Calculated properties

CaMg$_2$Se$_3$ (Immm)
functional: r2SCAN
vibrational entropy at 50 K: 19.2 J/(mol K)
vibrational entropy at 100 K: 69.0 J/(mol K)
vibrational entropy at 200 K: 151.2 J/(mol K)
vibrational entropy at 298 K: 206.4 J/(mol K)
vibrational entropy at 600 K: 307.8 J/(mol K)
vibrational entropy at 1000 K: 384.0 J/(mol K)

ZnMnFe$_4$O$_8$ (F$\bar{4}$3m)
functional: r2SCAN+U
vibrational entropy at 50 K: 10 J/(mol K)
vibrational entropy at 100 K: 50 J/(mol K)
vibrational entropy at 200 K: 157 J/(mol K)
vibrational entropy at 298 K: 255 J/(mol K)
vibrational entropy at 600 K: 468 J/(mol K)
vibrational entropy at 1000 K: 638 J/(mol K)

AlTeS3 (P21/c)
functional: r2SCAN+rVV10
vibrational entropy at 50 K: 23.0 J/(mol K)
vibrational entropy at 100 K: 57.5 J/(mol K)
vibrational entropy at 200 K: 114.0 J/(mol K)
vibrational entropy at 298 K: 155.5 J/(mol K)
vibrational entropy at 600 K: 237.0 J/(mol K)
vibrational entropy at 1000 K: 299.5 J/(mol K)

Ca$_{2}$HfO$_{6}$Rh (P2$_{1}$/c, No. 14)
functional: r2SCAN
vibrational entropy at 50 K: 9 J/(mol K)
vibrational entropy at 100 K: 45 J/(mol K)
vibrational entropy at 200 K: 129 J/(mol K)
vibrational entropy at 298 K: 202 J/(mol K)
vibrational entropy at 600 K: 355 J/(mol K)
vibrational entropy at 1000 K: 478 J/(mol K)

RbAu$_3$S$_2$ (P$\bar{3}$m1)
functional: r2SCAN+rVV10
vibrational entropy at 50 K: 75.6 J/(mol K)
vibrational entropy at 100 K: 141.0 J/(mol K)
vibrational entropy at 200 K: 225.0 J/(mol K)
vibrational entropy at 298 K: 279.6 J/(mol K)
vibrational entropy at 600 K: 381.0 J/(mol K)
vibrational entropy at 1000 K: 456.6 J/(mol K)

Al$_2$O$_3$ (Pbca)
functional: r2SCAN
vibrational entropy at 50 K: 0.5 J/(mol K)
vibrational entropy at 100 K: 4.5 J/(mol K)
vibrational entropy at 200 K: 25.5 J/(mol K)
vibrational entropy at 298 K: 51.5 J/(mol K)
vibrational entropy at 600 K: 119.0 J/(mol K)
vibrational entropy at 1000 K: 178.0 J/(mol K)
measured: Al2O3 (hexagonal, R-3c): standard entropy = 51 J/(mol K) (298.15 K)

C$_{16}$H$_{12}$FeN$_6$S$_4$ (P2$_1$/c)
functional: r2SCAN+rVV10
vibrational entropy at 50 K: 78 J/(mol K)
vibrational entropy at 100 K: 195 J/(mol K)
vibrational entropy at 200 K: 386 J/(mol K)
vibrational entropy at 298 K: 546 J/(mol K)
vibrational entropy at 600 K: 928 J/(mol K)
vibrational entropy at 1000 K: 1299 J/(mol K)

Ag$_2$BeSiSe$_4$ (I$\bar{4}$)
functional: r2SCAN
vibrational entropy at 50 K: 52.0 J/(mol K)
vibrational entropy at 100 K: 118.4 J/(mol K)
vibrational entropy at 200 K: 217.6 J/(mol K)
vibrational entropy at 298 K: 286.4 J/(mol K)
vibrational entropy at 600 K: 418.4 J/(mol K)
vibrational entropy at 1000 K: 518.4 J/(mol K)

BaYCo$_2$O$_5$ (P1)
functional: r2SCAN+U
vibrational entropy at 50 K: 15.3 J/(mol K)
vibrational entropy at 100 K: 55.8 J/(mol K)
vibrational entropy at 200 K: 141.3 J/(mol K)
vibrational entropy at 298 K: 210.6 J/(mol K)
vibrational entropy at 600 K: 351.9 J/(mol K)
vibrational entropy at 1000 K: 462.6 J/(mol K)

As2P (C2/m)
functional: r2SCAN+rVV10
vibrational entropy at 50 K: 13.2 J/(mol K)
vibrational entropy at 100 K: 34.2 J/(mol K)
vibrational entropy at 200 K: 69.6 J/(mol K)
vibrational entropy at 298 K: 95.4 J/(mol K)
vibrational entropy at 600 K: 144.9 J/(mol K)
vibrational entropy at 1000 K: 182.7 J/(mol K)

Na2Pd3O4 (Immm)
functional: r2SCAN
vibrational entropy at 50 K: 10.8 J/(mol K)
vibrational entropy at 100 K: 45.9 J/(mol K)
vibrational entropy at 200 K: 125.1 J/(mol K)
vibrational entropy at 298 K: 191.7 J/(mol K)
vibrational entropy at 600 K: 331.2 J/(mol K)
vibrational entropy at 1000 K: 441.0 J/(mol K)

ordered GeSe$_{0.5}$S$_{0.5}$ (Pmc2$_1$)
functional: r2SCAN+rVV10
vibrational entropy at 50 K: 10.0 J/(mol K)
vibrational entropy at 100 K: 27.2 J/(mol K)
vibrational entropy at 200 K: 54.4 J/(mol K)
vibrational entropy at 298 K: 72.6 J/(mol K)
vibrational entropy at 600 K: 106.4 J/(mol K)
vibrational entropy at 1000 K: 131.6 J/(mol K)

Ba$_2$Cr$_3$As$_2$O$_2$ (I4/mmm)
functional: r2SCAN
vibrational entropy at 50 K: 28.8 J/(mol K)
vibrational entropy at 100 K: 93.6 J/(mol K)
vibrational entropy at 200 K: 204.3 J/(mol K)
vibrational entropy at 298 K: 282.6 J/(mol K)
vibrational entropy at 600 K: 432.0 J/(mol K)
vibrational entropy at 1000 K: 544.5 J/(mol K)

BiMnO$_3$ (Pnma)
functional: r2SCAN+U
vibrational entropy at 50 K: 13.0 J/(mol K)
vibrational entropy at 100 K: 37.0 J/(mol K)
vibrational entropy at 200 K: 84.5 J/(mol K)
vibrational entropy at 298 K: 122.5 J/(mol K)
vibrational entropy at 600 K: 201.5 J/(mol K)
vibrational entropy at 1000 K: 263.5 J/(mol K)

Ba2ScGaSe5 (Cmc21)
functional: r2SCAN+rVV10
vibrational entropy at 50 K: 50.4 J/(mol K)
vibrational entropy at 100 K: 139.5 J/(mol K)
vibrational entropy at 200 K: 270.0 J/(mol K)
vibrational entropy at 298 K: 353.7 J/(mol K)
vibrational entropy at 600 K: 507.6 J/(mol K)
vibrational entropy at 1000 K: 621.9 J/(mol K)

alpha′-Ag3In (Pm-3m)
functional: r2SCAN
vibrational entropy at 50 K: 33.2 J/(mol K)
vibrational entropy at 100 K: 83.2 J/(mol K)
vibrational entropy at 200 K: 146.4 J/(mol K)
vibrational entropy at 298 K: 185.2 J/(mol K)
vibrational entropy at 600 K: 254.0 J/(mol K)
vibrational entropy at 1000 K: 305.2 J/(mol K)

Ca$_2$GeBr$_6$ (P$\bar{3}$1m)
functional: r2SCAN+rVV10
vibrational entropy at 50 K: 71.1 J/(mol K)
vibrational entropy at 100 K: 171.0 J/(mol K)
vibrational entropy at 200 K: 306.0 J/(mol K)
vibrational entropy at 298 K: 391.5 J/(mol K)
vibrational entropy at 600 K: 545.4 J/(mol K)
vibrational entropy at 1000 K: 659.7 J/(mol K)

Ca$_6$P$_3$N (R$\bar{3}$)
functional: r2SCAN+rVV10
vibrational entropy at 50 K: 21 J/(mol K)
vibrational entropy at 100 K: 79 J/(mol K)
vibrational entropy at 200 K: 195 J/(mol K)
vibrational entropy at 298 K: 281 J/(mol K)
vibrational entropy at 600 K: 446 J/(mol K)
vibrational entropy at 1000 K: 572 J/(mol K)

Cu$_2$GaCrO$_4$ (P$\bar{3}$m1)
functional: r2SCAN+U
vibrational entropy at 50 K: 12.0 J/(mol K)
vibrational entropy at 100 K: 41.6 J/(mol K)
vibrational entropy at 200 K: 102.4 J/(mol K)
vibrational entropy at 298 K: 156.8 J/(mol K)
vibrational entropy at 600 K: 275.2 J/(mol K)
vibrational entropy at 1000 K: 372.8 J/(mol K)

RbYTe2 (P63/mmc)
functional: r2SCAN+rVV10
vibrational entropy at 50 K: 32.8 J/(mol K)
vibrational entropy at 100 K: 82.0 J/(mol K)
vibrational entropy at 200 K: 144.4 J/(mol K)
vibrational entropy at 298 K: 183.2 J/(mol K)
vibrational entropy at 600 K: 252.0 J/(mol K)
vibrational entropy at 1000 K: 302.8 J/(mol K)

spinel Ni$_2$GeO$_4$
functional: r2SCAN+U
vibrational entropy at 50 K: 3.5 J/(mol K)
vibrational entropy at 100 K: 21.0 J/(mol K)
vibrational entropy at 200 K: 69.3 J/(mol K)
vibrational entropy at 298 K: 115.5 J/(mol K)
vibrational entropy at 600 K: 218.4 J/(mol K)
vibrational entropy at 1000 K: 303.1 J/(mol K)

MgFe(SeO$_4$)$_2$ (I$\bar{4}$m2)
functional: r2SCAN+U
vibrational entropy at 50 K: 19 J/(mol K)
vibrational entropy at 100 K: 70 J/(mol K)
vibrational entropy at 200 K: 169 J/(mol K)
vibrational entropy at 298 K: 251 J/(mol K)
vibrational entropy at 600 K: 425 J/(mol K)
vibrational entropy at 1000 K: 568 J/(mol K)

Sr$_3$Ga$_3$SbSi$_2$O$_{14}$ (P321)
functional: r2SCAN
vibrational entropy at 50 K: 32 J/(mol K)
vibrational entropy at 100 K: 122 J/(mol K)
vibrational entropy at 200 K: 299 J/(mol K)
vibrational entropy at 298 K: 448 J/(mol K)
vibrational entropy at 600 K: 777 J/(mol K)
vibrational entropy at 1000 K: 1051 J/(mol K)

BaPdSi (P2$_1$3)
functional: r2SCAN
vibrational entropy at 50 K: 16.2 J/(mol K)
vibrational entropy at 100 K: 44.1 J/(mol K)
vibrational entropy at 200 K: 84.9 J/(mol K)
vibrational entropy at 298 K: 112.2 J/(mol K)
vibrational entropy at 600 K: 162.9 J/(mol K)
vibrational entropy at 1000 K: 200.7 J/(mol K)

VF4 (P21/c)
functional: r2SCAN+U+rVV10
vibrational entropy at 50 K: 9.0 J/(mol K)
vibrational entropy at 100 K: 32.0 J/(mol K)
vibrational entropy at 200 K: 77.0 J/(mol K)
vibrational entropy at 298 K: 113.0 J/(mol K)
vibrational entropy at 600 K: 189.0 J/(mol K)
vibrational entropy at 1000 K: 250.0 J/(mol K)
measured: standard entropy = 121.3 J/(mol K) (298.15 K)

Ba$_2$SrF$_6$ (Immm)
functional: r2SCAN
vibrational entropy at 50 K: 23.4 J/(mol K)
vibrational entropy at 100 K: 82.8 J/(mol K)
vibrational entropy at 200 K: 193.5 J/(mol K)
vibrational entropy at 298 K: 273.6 J/(mol K)
vibrational entropy at 600 K: 423.9 J/(mol K)
vibrational entropy at 1000 K: 537.3 J/(mol K)

monoclinic Bi$_4$Ti$_3$O$_{12}$
functional: r2SCAN
vibrational entropy at 50 K: 51 J/(mol K)
vibrational entropy at 100 K: 139 J/(mol K)
vibrational entropy at 200 K: 306 J/(mol K)
vibrational entropy at 298 K: 445 J/(mol K)
vibrational entropy at 600 K: 737 J/(mol K)
vibrational entropy at 1000 K: 971 J/(mol K)

GaNbO$_4$ (Pnc2)
functional: r2SCAN
vibrational entropy at 50 K: 4.8 J/(mol K)
vibrational entropy at 100 K: 21.0 J/(mol K)
vibrational entropy at 200 K: 64.2 J/(mol K)
vibrational entropy at 298 K: 103.8 J/(mol K)
vibrational entropy at 600 K: 192.0 J/(mol K)
vibrational entropy at 1000 K: 264.0 J/(mol K)

InHfTaO$_6$ (P$\bar{3}$1c)
functional: r2SCAN
vibrational entropy at 50 K: 14.4 J/(mol K)
vibrational entropy at 100 K: 46.8 J/(mol K)
vibrational entropy at 200 K: 117.0 J/(mol K)
vibrational entropy at 298 K: 178.2 J/(mol K)
vibrational entropy at 600 K: 312.3 J/(mol K)
vibrational entropy at 1000 K: 421.2 J/(mol K)

AgCuHgSnS4 (I-4)
functional: r2SCAN
vibrational entropy at 50 K: 60.8 J/(mol K)
vibrational entropy at 100 K: 128.8 J/(mol K)
vibrational entropy at 200 K: 232.0 J/(mol K)
vibrational entropy at 298 K: 303.2 J/(mol K)
vibrational entropy at 600 K: 437.6 J/(mol K)
vibrational entropy at 1000 K: 538.4 J/(mol K)

AgMgCr$_4$Se$_8$ (F$\bar{4}$3m)
functional: r2SCAN
vibrational entropy at 50 K: 50 J/(mol K)
vibrational entropy at 100 K: 158 J/(mol K)
vibrational entropy at 200 K: 343 J/(mol K)
vibrational entropy at 298 K: 470 J/(mol K)
vibrational entropy at 600 K: 706 J/(mol K)
vibrational entropy at 1000 K: 883 J/(mol K)

Cu3Au-type NbIr$_3$
functional: r2SCAN
vibrational entropy at 50 K: 9.2 J/(mol K)
vibrational entropy at 100 K: 41.6 J/(mol K)
vibrational entropy at 200 K: 97.2 J/(mol K)
vibrational entropy at 298 K: 134.0 J/(mol K)
vibrational entropy at 600 K: 202.0 J/(mol K)
vibrational entropy at 1000 K: 252.4 J/(mol K)